Computed values

dithionitronium hexafluoroarsenate in C2/m / rev-vdW-DF2 / magnetic moment 0.00 μB per formula unit
TiGe7O16 in Cmmm / DFT-HSE06 / magnetic moment 0.00 μB per formula unit
TaGaO$_2$ in Cmmm / DFT-r2SCAN / magnetic moment 0.00 μB per formula unit
Cr$_2$Se$_2$IBr in Imm2 / r2SCAN+rVV10 (remark: the magnetic order is undecided) / magnetic moment 6.0 μB per formula unit